Pm-3m LaZn(100) on P4/nmm BiOF(001) by r2SCAN+rVV10 (remark: this method failed a lab check: work of separation) → ideal work of separation (W_sep) 1.38 J m-2